[DD-r2SCANH] B-Nb2O5 (space group C2/c), V substituting for Nb, 5% V: calculated widest gap near the Fermi level = 4.198 eV, calculated gap between filled and empty levels = 4.198 eV; vs experimental value: undoped Nb2O5 (U3O8 type): band gap = 3.3 eV
[r2SCAN+rVV10] Sb₅B₂₄O₂N₂₂Br₆F (space group No. 1): formation energy = -1.3 eV per atom
[r2SCAN, for its lowest face] tungsten silicide (WSi) (space group No. 129): surface energy = 2.47 J/m², work function = 4.52 eV
[HSE06+D3] PoSe₂ (space group No. 164): calculated least direct gap = 0.60 eV, density = 7.47 g/cm³, energy above competing phases = -64 meV/atom
[r2SCAN+rVV10] Ba2MgAu3Bi4 (space group P-4m2): quadrupole coupling size (Mg) = 3.01 MHz, highest NQR line (Mg) = 0.904 MHz
[r2SCAN meta-GGA] RhIr5B4 (space group C2/m), (100) surface, ending in 2 Ir over B: surface energy = 2.1 J/m²
[r2SCAN meta-GGA] Sr-Pd-Sn-Bi compound Sr₂Pd₃Sn₄Bi (space group No. 115): mean Bader charge (Sr) = 1.41 e, mean Bader charge (Pd) = -0.90 e, mean Bader charge (Sn) = 0.01 e, mean Bader charge (Bi) = -0.15 e
[r2SCAN+rVV10] Au-In-Bi compound Au₃In₂Bi₂ (space group No. 12): elastic constant (C11) = 59.8 GPa, elastic constant (C12) = 43.5 GPa, elastic constant (C13) = 53.9 GPa, elastic constant (C22) = 74.5 GPa, elastic constant (C23) = 62.0 GPa, elastic constant (C33) = 87.5 GPa
[HSE06 hybrid DFT] a-Al₂O₃, In_Al center (remark: this method missed its lab check; a learned potential made the glass; often inside a band): standard deviation over sites of the vertical level above valence band (charge -1 to -2) = 0.40 eV
[r2SCAN+D3(BJ)] SnPtS₂Se₂ (space group No. 164), +2% biaxial strain in the (0001) plane: calculated band gap = 0.2 eV
[DFT (PBEsol)] PbZn₃Se₂Te₂ (space group No. 8): volume = 24 Å³ per atom
[r2SCAN meta-GGA] SrAg2In2 (space group I4/mmm): electrons per atom (filled shells, Ag 4d) = 9.8, band centre from the Fermi level (filled shells, Ag 4d) = -5.09 eV, electrons per atom (filled shells, In 5s) = 1.4, band centre from the Fermi level (filled shells, In 5s) = -5.70 eV, electrons per atom (filled shells, In 5p) = 2.7, band centre from the Fermi level (filled shells, In 5p) = -2.30 eV